DFT results

- MgRuAl$_2$ (P4/mmm, #123): DFT (r2SCAN) magnetic moment per formula unit 0.00 μB
- BiAlS$_2$ (P2/c, #13): DFT (r2SCAN) magnetic moment per formula unit 0.00 μB
- LaAgZnAs$_2$ (P3m1, #156): r²SCAN+rVV10 magnetic moment 0.00 μB per formula unit
- Al$_2$RhSe$_5$ (Pm, #6): r²SCAN+rVV10 total magnetic moment 0.00 μB/formula unit
- La$_3$BiO$_2$ (I4/mmm, #139): DFT (r2SCAN) net moment 0.00 μB/formula unit
- HfFe6Si6 (Immm): DFT (r2SCAN) net magnetic moment per f.u. 0.00 μB
- Ti$_3$TcO (P4/mmm, #123): DFT (r2SCAN) magnetic moment per formula unit 0.00 μB
- CaFe$_3$N$_4$ (I$\bar{4}$2m, #121): DFT (r2SCAN) magnetic moment 0.00 μB per formula unit
- cubic perovskite rubidium tin bromide: HSEsol net moment per formula unit 0.00 μB
- SrCuNi2F8 (Cmmm): r²SCAN+U total spin moment 0.00 μB/formula unit
- Zr3MnO (Pm-3m): DFT (r2SCAN) (remark: another spin order may be lower) magnetic moment per formula unit 2.80 μB
- CeTcSi$_2$ (P$\bar{1}$, #2): DFT (PBE) magnetic moment 0.3 μB/formula unit
- Li6CuFe2O10 (C2/m): r²SCAN+U (remark: the magnetic order is undecided) net moment 1.00 μB/formula unit
- CsAl2Ge3SiTe2 (Amm2): DFT (r2SCAN) total spin moment 0.00 μB per formula unit
- W$_2$MoO$_2$Br$_{11}$ (P$\bar{1}$, #2): r²SCAN+rVV10 (remark: the magnetic order is undecided) total spin moment 0.00 μB per formula unit
- lead sesquioxide (Pb$_2$O$_3$) (P2$_1$/c, #14): DFT (r2SCAN) total magnetic moment per formula unit 0.00 μB
- NiRu$_{15}$Si$_{16}$ (Fm$\bar{3}$m, #225): DFT (r2SCAN) net magnetic moment per f.u. 0.00 μB
- BaCo$_2$Sn$_4$O$_{11}$ (C2/c, #15): r²SCAN+U net magnetic moment 0.00 μB/formula unit
- WCrCo$_2$B$_2$ (Pmn2$_1$, #31): DFT (r2SCAN) magnetic moment 0.00 μB/formula unit
- Cs$_2$BaSrCl$_6$ (Fm$\bar{3}$m, #225): DFT (r2SCAN) total spin moment per formula unit 0.00 μB
- MoSi$_{62}$N (R3m, #160): DFT (r2SCAN) magnetic moment 0.00 μB per formula unit
- PaOI (C2/m, #12): r²SCAN+rVV10 magnetic moment 1.00 μB per formula unit
- BaTaSe$_3$ (P6$_3$/mmc, #194): DFT (r2SCAN) net moment 0.00 μB/formula unit
- V$_5$CN$_4$ (R3m, #160): DFT (r2SCAN) (remark: the magnetic order is undecided) net moment 0.87 μB/formula unit